Calculated properties

| formula | space group | case | experiment | theory | remark | result |
|---|---|---|---|---|---|---|
| Nb-Mn-Ir compound NbMnIr$_{6}$ | P$\bar{6}$m2 | - | - | DFT-r2SCAN | - | modulus of the Mn atomic spin moment with SO coupling 3.50 Bohr magnetons |
| W$_{71}$Ni$_{29}$ amorphous alloy (at.%) | - | - | - | DFT-r2SCAN | a learned potential made the glass; some cells are partly ordered; not converged | thermoelectric power at 300 K 2.9 μV K⁻¹ |
| CdZn$_{3}$Se$_{2}$Te$_{2}$ | R3m | - | - | DFT-r2SCAN | - | formation energy from the elements -0.67 eV per atom |
| AgCo(SO$_{4}$)$_{2}$ | C2/m | - | - | r2SCAN+U | - | average Bader volume of Ag 15.9 Å3; average Bader volume of Co 8.9 Å3; average Bader volume of S 3.5 Å3; average Bader volume of O 14.2 Å3 |
| manganese(III) phosphate | C2/c | - | MnPO4 (purpurite, Pnma): density = 3.4 g/cm³ | r2SCAN+U | - | energy above hull (E$_{hull}$) 64 meV per atom; volumetric mass density 3.07 g/cm3 |
| cubic GaAs(110)/tetragonal InGaAs$_{2}$(100) [zincblende (110)] interface, lattice match 3 | - | - | - | r2SCAN+rVV10 with HSE06 band edges | this method missed its lab check | band offset VBM(GaAs) − VBM(InGaAs$_{2}$) -0.10 eV; band offset CBM(GaAs) − CBM(InGaAs$_{2}$) 0.65 eV |
| rubidium lanthanum uranium selenide (Rb$_{3}$LaU$_{2}$Se$_{6}$) | C2/m | - | - | r2SCAN+rVV10 shifted to the HSE06 gap | - | refractive index at 589 nm in a direction 20° from the b axis 1.70; refractive index at 589 nm for light polarized at 20° to a 1.73; refractive index n for 589 nm light polarised normal to (001) 2.22 |
| cubic YP(100)/cubic AlAs(100) interface | - | - | - | r2SCAN+rVV10 | this method failed a lab check: work of separation | work per unit area to separate the interface into two free surfaces 1.32 J m-2 |
| silver antimonide (AgSb$_{3}$) | R$\bar{3}$m | - | - | r2SCAN+rVV10 | - | formation energy from the elements 0.11 eV per atom |
| a-AlGaO$_{3}$/GaN stack | - | - | - | r2SCAN with hybrid band edges | a learned potential made the glass | band offset VBM(GaN) − VBM(AlGaO$_{3}$) 1.45 eV |
| SOI$_{2}$ | P2$_{1}$/m | - | - | r2SCAN+D3(BJ) | - | volume 30.9 Å^3/atom |
| Sc2InGa3N6 | P-3m1 | - | - | DFT-PBEsol | - | electron band mass 0.35 m_e |
| Fe$_{7}$(PO$_{4}$)$_{6}$(01$\bar{1}$) surface | P$\bar{1}$ | terminated by O (out of FeO) over half a plane of O, Fe (out of FeO) and PO$_{2}$, from the bulk band edges | - | r2SCAN+U | - | valence band maximum below the vacuum level 6.31 eV |
| strontium thorium fluoride (SrThF$_{6}$) | Fm$\bar{3}$m | - | - | r2SCAN+D3(BJ) | - | lowest zone-centre optic mode frequency (negative when imaginary) 14.56 1/cm; one-third of the trace of the high-frequency dielectric tensor 1.799; directionally averaged long-wavelength refractive index 1.341; birefringence (n$_{e}$ − n$_{o}$) 0.000 |
| Ba$_{2}$OI$_{2}$ | Ibam | - | - | DFT-r2SCAN | - | G-modulus 10 GPa; modulus of elasticity 26 GPa |
| barium erbium silver sulfide (BaErAgS$_{3}$) | C2/m | - | - | DFT-r2SCAN | - | V$_{zz}$(Ag) -5.57 ×10²¹ V/m²; asymmetry parameter of the electric field gradient at Ag 0.33; V$_{zz}$(Ba) -4.82 ×10²¹ V/m²; asymmetry parameter of the electric field gradient at Ba 0.67; magnitude of e²qQ/h at the Ba site 27.5 MHz; highest Ba NQR frequency 14.8 MHz |
| Ce$_{2}$NCl$_{2}$F | Ibam | - | - | r2SCAN+U | - | formation energy from the elements -2.93 eV per atom |
| In$_{3}$AsTeSe$_{2}$ | Cm | holes | - | r2SCAN+SOC | The undoped crystal's own electrons and holes change the coefficient by 10 μV/K or more up to 10¹⁹ per cm³ at 900 K, and the second set's often at heavier doping and lower temperature too. Those values hang on the gap, and on giving electrons and holes the same relaxation time. r2SCAN usually makes a gap too narrow. HSE06 gives these bands a gap of 1.10 eV | thermopower S with 1e+18 carriers/cm³ at 900 K 54 μV K⁻¹; thermopower S with 1e+19 carriers/cm³ at 900 K 457 μV K⁻¹; thermopower S with 1e+20 carriers/cm³ at 900 K 277 μV K⁻¹; thermopower S with 1e+21 carriers/cm³ at 900 K 87 μV K⁻¹ |
| Ti$_{4}$SnSiC$_{2}$ | P$\bar{6}$m2 | - | - | DFT-r2SCAN | - | G-modulus 112 GPa; modulus of elasticity 273 GPa; negative ratio of transverse to axial strain 0.21; volumetric mass density 5.42 g/cm3; K 159 GPa; universal elastic anisotropy index 0.02 |
| NaHClBr | Cm | - | - | r2SCAN+D3(BJ) | - | static k value 7.2 |
| Mg-Pd-Pt-In compound MgPdPtIn | F$\bar{4}$3m | - | - | DFT-r2SCAN | - | DOS at the Fermi level 0.36 per eV per atom |
| calcium gold germanide (CaAuGe) | Imm2 | - | - | DFT-r2SCAN | - | reflectivity at 450 nm 51 %; reflectivity at 550 nm 50 %; reflectivity at 633 nm 45 %; reflectivity at 650 nm 45 % |
| pyrite-type manganese ditelluride(100) surface | Pa$\bar{3}$ | terminated by half a plane of Mn over Te | - | r2SCAN+rVV10 | - | work function 4.98 eV |
| Nb6P2N | C2/m | - | - | DFT-r2SCAN | - | volume-normalised absorption cross-section of a small spherical particle in water over 400–700 nm 11 μm²/μm³; volume-normalised absorption cross-section of a small spherical particle in water over 700–1350 nm 4.5 μm²/μm³ |
| monoclinic gallium oxide | - | native oxygen interstitial next to tin on the gallium site (O$_{\mathrm{i}}$–Sn$_{\mathrm{Ga}}$) | - | PBE0 | Sn_Ga–O_i(+1) is lower with its parts further apart | (+2/+1) CTL above the VBM 1.47 eV; (+1/-1) CTL above the VBM 3.03 eV |
| Fe-Pt-Co compound Fe$_{2}$PtCo$_{6}$ | C2/m | - | - | DFT-PBEsol | - | net spin moment 1.70 Bohr magnetons per atom |
| a-Si$_{40}$N$_{40}$O$_{20}$ | - | platinum on the silicon site (Pt$_{\mathrm{Si}}$) | - | DFT-HSE06 | this method failed its lab check in oxides; a learned potential made the glass; the carrier often lies away from the defect | standard deviation of the (+1/0) charge transition level above the VBM across sites 0.38 eV |
| cubic MnO(100)/tetragonal SnO$_{2}$(100) interface | - | - | - | r2SCAN+rVV10 with HSE06 band edges | - | band offset VBM(MnO) − VBM(SnO$_{2}$) 1.45 eV; band offset CBM(MnO) − CBM(SnO$_{2}$) 1.61 eV |
| ordered W$_{0.25}$Mo$_{0.75}$Se$_{2}$ | P$\bar{6}$m2 | - | - | DFT-r2SCAN | - | slope of the VB edge energy vs. temperature at T = 300 K in a fixed cell 0.01 meV/K; VBM ZPR (fixed lattice) 4 meV; valence band edge shift at 300 K (fixed lattice) 6 meV |
| Ag2CrO2(PO4) | C2/m | - | - | r2SCAN+U | - | effective DOS N$_{v}$ (T = 300 K) 5.6e+19 cm^-3; VB1–VB2 splitting in the spin channel of the VBM 0.32 eV; absolute VBM↑–VBM↓ separation 0.43 eV |
| double perovskite Y$_{2}$CoMnO$_{6}$ | - | - | - | r2SCAN+U | - | nearest-neighbour bond length d(Mn–O) 1.91 angstrom; nearest-neighbour bond length d(Co–O) 2.04 angstrom; nearest-neighbour bond length d(Y–O) 2.24 angstrom |
| magnesium chromium sulfide (Mg$_{2}$Cr$_{2}$S$_{5}$) | C2/m | - | - | r2SCAN+rVV10 | - | net spin moment 0.00 Bohr magnetons per atom |